First-principles data

crystal  symmetry  functional  remark  formation enthalpy [eV per atom]
monoclinic Se4 Sn3  C2/m  HSE06  doubtful: it includes the strain energy of another functional's geometry  -0.34
monoclinic As4 Se5  P21/m  MACE-MPA-0+D3(BJ) (machine-learned potential)  -  -0.08